Computed values

compound & space group & case & method & result & experimental value \\
\hline
AgNO3 & No. 167 & - & vdW-DF2 & lowest optical phonon at the zone centre (negative if imaginary) -49.66 cm⁻¹ & - \\
Cu2Zn3 & No. 164 & - & GGA-PBEsol & lowest optical phonon at the zone centre (negative if imaginary) 82.00 cm⁻¹; resistivity from phonons at 300 K (in the basal plane) 10.56 μΩ cm; resistivity from phonons at 300 K (along c) 11.03 μΩ cm; electron-phonon coupling constant λ 0.689; electrons' mean free path at 300 K 7.796 nm & Cu0.4Zn0.6 (alloy, γ, I-43m): resistivity = 12 μΩ cm (298 K, approximate, read from composition curve) \\
NiBi2 & C2/m & +0.8% uniaxial strain along [001] & PET-OMat-S (machine-learned potential) & lowest optical phonon at the zone centre (negative if imaginary) 57.04 cm⁻¹ & - \\
AgI3 & R-3m & - & PET-MAD-S 1.6 (machine-learned potential) & lowest optical phonon at the zone centre (negative if imaginary) 26.13 cm⁻¹ & - \\
CdGeAs2 & No. 40 & - & MACE-MPA-0 (machine-learned potential) & lowest optical phonon at the zone centre (negative if imaginary) 19.22 cm⁻¹ & - \\
TaRh & No. 51 & - & GGA-PBEsol & lowest optical phonon at the zone centre (negative if imaginary) 25.94 cm⁻¹ & - \\
TaPd2 & Immm & -0.75% uniaxial strain along [001] & GGA-PBEsol & lowest optical phonon at the zone centre (negative if imaginary) 120.5 cm⁻¹ & - \\
ScC3O6H3 & R3m & - & r²SCAN & lowest optical phonon at the zone centre (negative if imaginary) 135.8 cm⁻¹; mean electronic relative permittivity 3.385; long-wavelength refractive index (mean over directions) 1.840; birefringence (extraordinary less ordinary index) -0.044 & - \\